First-principles data

Formula  Symmetry  System  Method  Volume [Å³ per atom]
Ag₄CaP₂  Cmmm, #65  +1.6% biaxial strain in the (001) plane  hybrid DFT (HSE06)  18.9
Sc4C2PH  Cmcm  -  DFT (r2SCAN)  13.9
NaHg2InBr4  P1  -  r²SCAN+rVV10  32.8
CoNi₂Si₄W₂  P3m1, #156  -  DFT (r2SCAN)  13.9
Fr₂H₄Ni  I4/mmm, #139  -  hybrid DFT (HSE06)  24.6
SnAs  P63/mmc  -  PET-OMAD-S (machine-learned potential)  23.7
MoTe₁₄W₆  P6₃/m, #176  -  hybrid DFT (HSE06)  27.2
Au₃La₅  C2/m, #12  -  DFT (r2SCAN)  30.1